Calculated properties

ScBiS₂ (#1), at a temperature of 300 K by r²SCAN+rVV10 -> lattice thermal conductivity within one 100 nm grain (a) 2.1 W/(m K), lattice thermal conductivity within one 100 nm grain (b) 1.9 W/(m K), lattice thermal conductivity within one 100 nm grain (c) 0.60 W/(m K)
MgFeGe2O6 (C2/c), at 600 K by r²SCAN+U -> lattice thermal conductivity within one 100 nm grain (a) 3.5 W/(m K), lattice thermal conductivity within one 100 nm grain (b) 3.1 W/(m K), lattice thermal conductivity within one 100 nm grain (c) 4.7 W/(m K)
MgSr₂Sb₂ (#36), at a temperature of 300 K by r²SCAN+rVV10 -> lattice thermal conductivity within one 100 nm grain (a) 1.9 W/(m K), lattice thermal conductivity within one 100 nm grain (b) 1.0 W/(m K), lattice thermal conductivity within one 100 nm grain (c) 1.6 W/(m K)
MgCoSiO4 (Pnma), at 600 K by r²SCAN+U -> lattice thermal conductivity within one 100 nm grain (a) 2.2 W/(m K), lattice thermal conductivity within one 100 nm grain (b) 3.8 W/(m K), lattice thermal conductivity within one 100 nm grain (c) 4.1 W/(m K)